## Mo3B2(201) [P4/mbm]/MgO(100) [Fm-3m]
r2SCAN+rVV10 results
shortest distance across: 2.37 Å
interface dipole: 1.75 eV

## pyrite-type RuS2 (Pa-3), P on S's site, in the growth that favours it most
r2SCAN with HSE06 band edges results
remark: further charges may be stable
formation energy with Fermi level at valence band top (charge 0): 1.93 eV
formation energy with Fermi level at valence band top (charge -1): 1.99 eV

## VRh2Pt4 (No. 12)
r2SCAN results
site moments (V): 0.13 μB
site moments (Rh): -0.04 μB

## CaRh2Al2 (No. 127)
r2SCAN results
colour CIELAB (L*): 75
colour CIELAB (a*): 2
colour CIELAB (b*): 7
colour CIELAB (C*): 7

## KPuO2 (No. 166)
r2SCAN+U results
quadrupole coupling size (O): 0.400 MHz
highest NQR line (O): 0.110 MHz

## La3Y3Si4 (No. 38)
r2SCAN results
volume: 26 Å³/atom

## YRh4In3 (P4/mmm)
r2SCAN results
mean Bader basin volume (Y): 13.2 Å³
mean Bader basin volume (Rh): 19.2 Å³
mean Bader basin volume (In): 15.8 Å³

## AuSnIrS3 (No. 63)
r2SCAN results
volume: 21 Å³/atom

## Na2C6O4Br2·4H2O (No. 2), holes
r2SCAN with spin–orbit coupling results
highest power factor over relaxation time (300 K): 13 ×10¹⁰ W/(m K² s)
highest power factor over relaxation time (600 K): 13 ×10¹⁰ W/(m K² s)
highest power factor over relaxation time (900 K): 11 ×10¹⁰ W/(m K² s)

## B-terminated ZrB2(0001) (aluminium diboride type)/Al(001) interface
r2SCAN+rVV10 results
work of separation: 3.81 J/m²
work of adhesion (at most twice the metal's surface energy): 2.39 J/m²
contact angle: 0 degrees
spacing: 1.78 Å

## Co3PtPd (No. 160), in the ferromagnetic phase
AM05 results
net moment: 1.2 μB/atom

## Mn3CrO8 (No. 186)
r2SCAN+U results
rms displacement along one axis at 298 K (Mn): 0.057 Å
rms displacement along one axis at 298 K (Cr): 0.059 Å
rms displacement along one axis at 298 K (O): 0.068 Å